DFT results

When TiCu3S4 (I-42m) is calculated with DFT (PBEsol) (remark: without LO-TO splitting), the highest Γ-point phonon frequency is 400 cm-1.
We ran rVV10 on ZrMo<sub>2</sub>Se<sub>8</sub> (C2/m, monoclinic) (remark: without LO-TO splitting) and found that its highest Γ-point phonon frequency is 310 cm-1.
When β1-Cu3Al (Fm-3m) (+1.5% uniaxial strain along [111]) is calculated with r2SCAN meta-GGA (remark: without LO-TO splitting), the highest Γ-point phonon frequency is 302 cm-1.
When B<sub>2</sub>AsSb (P-4m2, tetragonal) (shear strain of +1.5% between the [100] and [001] directions) is calculated with DFT (PBEsol) (remark: without LO-TO splitting), the highest Γ-point phonon frequency is 674 cm-1.
When SnGeO<sub>2</sub> (P4mm, tetragonal) ((001) in-plane biaxial strain of -4.5%, no out-of-plane cell relaxation) is calculated with rVV10 (remark: without LO-TO splitting), the highest Γ-point phonon frequency is 527 cm-1.
When WHfZrO<sub>6</sub> (P312, trigonal) is calculated with DFT (PBEsol) (remark: doubtful: the cells may be in different spin or electronic states, so their differences needn't come from the stated change; without LO-TO splitting), the highest Γ-point phonon frequency is 653 cm-1.
We ran r2SCAN meta-GGA on AgCrHfS<sub>4</sub> (Cm, monoclinic) (remark: without LO-TO splitting) and found that its highest Γ-point phonon frequency is 357 cm-1.
When Sr2SnSe3 (C2/c) is calculated with r²SCAN+rVV10 (remark: without LO-TO splitting), the highest Γ-point phonon frequency is 160 cm-1.
When Au<sub>4</sub>AgIn (C2/m, monoclinic) is calculated with HSE06 hybrid DFT (remark: without LO-TO splitting), the highest Γ-point phonon frequency is 149 cm-1.
When Ca2AuO2Br (R-3m) is calculated with MACE-MPA-0 (machine-learned potential) (remark: without LO-TO splitting), the highest Γ-point phonon frequency is 494 cm-1.
When PbH<sub>3</sub>Br (Cmc2<sub>1</sub>, orthorhombic) is calculated with MACE-MPA-0+D3(BJ) (machine-learned potential) (remark: doubtful: it relaxed to a cell whose proportions differ from the given one's by over 8%; without LO-TO splitting), the highest Γ-point phonon frequency is 1823 cm-1.
When Na<sub>2</sub>MgMnF<sub>6</sub> (P2<sub>1</sub>/c, monoclinic) is calculated with r²SCAN+U (remark: without LO-TO splitting), the highest Γ-point phonon frequency is 486 cm-1.
When CuInSSe (I2<sub>1</sub>2<sub>1</sub>2<sub>1</sub>, orthorhombic) is calculated with r2SCAN meta-GGA (remark: without LO-TO splitting), the highest Γ-point phonon frequency is 300 cm-1.
When Mn2CoIn (F-43m) (-1.5% biaxial strain in the (111) plane) is calculated with HISS (remark: not the ground state; doubtful; without LO-TO splitting), the highest Γ-point phonon frequency is 223 cm-1.
When barium gallate (P2<sub>1</sub>, monoclinic) is calculated with r2SCAN meta-GGA (remark: without LO-TO splitting), the highest Γ-point phonon frequency is 785 cm-1.
We ran r2SCAN meta-GGA on PbGaO(BO<sub>3</sub>) (Pnma, orthorhombic) (remark: without LO-TO splitting) and found that its highest Γ-point phonon frequency is 1314 cm-1.